Computed values

cubic zirconium dioxide by MACE-MPA-0 (machine-learned potential) => unit cell volume 137.2 Å³, number of formula units Z 4, volume per atom 11.44 Å³
fluorite-type cobalt disilicide (space group Fm-3m) by LAK => unit cell volume (Z = 4) 153.1 Å³